At the r2SCAN meta-GGA level, TiRh3Ga2 (Cmmm) shows an energy of formation of -0.83 eV per atom.
According to r2SCAN+U, SrV(PO4)2 (C2/m) has an energy above hull of 0.0 meV/atom and a density of 3.59 g/cm³.
At the r2SCAN+rVV10 level, ZrBaTe3 (Pnma) shows a hole mass (along b) of 0.32 m_e, a hole mass (along a) of 0.72 m_e and a hole mass (along c) of 1.9 m_e.
At the r2SCAN + SOC level, conduction-band electrons in VLiK2O4 (C2/m) (remark: The electrons are so heavy that they may hop rather than move in bands, which the calculation assumes) shows a Seebeck coefficient at 900 K (doping 1e+18 per cm³) of -863 μV/K, a Seebeck coefficient at 900 K (doping 1e+19 per cm³) of -664 μV/K, a Seebeck coefficient at 900 K (doping 1e+20 per cm³) of -466 μV/K and a Seebeck coefficient at 900 K (doping 1e+21 per cm³) of -267 μV/K.
At the r2SCAN meta-GGA level, antiperovskite AgMn3N (Pm-3m) shows a field gradient Vzz (Mn) of -4.83 ×10²¹ V/m², a field gradient's asymmetry (Mn) of 0.00, a quadrupole coupling size (Mn) of 38.6 MHz, a highest NQR line (Mn) of 11.6 MHz, a field gradient Vzz (Ag) of 0.00 ×10²¹ V/m² and a field gradient Vzz (N) of 0.00 ×10²¹ V/m².
According to r2SCAN with HSE06 band edges, a Vac_Pb center in PbAs2O6 (P-31m) (in the growth that favours it most) has a formation energy with Fermi level at valence band top (charge -2) of 4.40 eV.
At the r2SCAN+rVV10 level, C16H13BrN2O2 (P-1) shows an electron density of states mass of 10 m_e, an effective density of conduction states at 300 K of 8e+20 per cm³, a distance to the next conduction band of 0.01 eV, a hole mass of 19 m_e, a hole density of states mass of 11 m_e and an effective density of valence states at 300 K of 9.2e+20 per cm³.
At the r2SCAN meta-GGA level, ordered In0.5Al0.5As0.75Sb0.25 (Pmm2) shows a lowest optical phonon at the zone centre (negative if imaginary) of 47.63 cm⁻¹, a mean lattice thermal conductivity at 300 K of 17.55 W/(m K) and a mean lattice thermal conductivity at 300 K with a single isotope of each element of 17.64 W/(m K).